Computed values

| compound | symmetry | system | method | remark | result |
|---|---|---|---|---|---|
| tetragonal Ca2CrF6 | P42/mnm | - | r2SCAN with spin–orbit coupling | - | orbital moments (spins along c, Cr) -0.026 μB |
| Zn3Mo2O9 | P21/m | electrons | HSE06 with spin–orbit coupling | The electrons are so heavy that they may hop rather than move in bands, which the calculation assumes | Seebeck coefficient at 600 K (doping 1e+18 per cm³) -757 μV/K; Seebeck coefficient at 600 K (doping 1e+19 per cm³) -558 μV/K; Seebeck coefficient at 600 K (doping 1e+20 per cm³) -360 μV/K; Seebeck coefficient at 600 K (doping 1e+21 per cm³) -166 μV/K |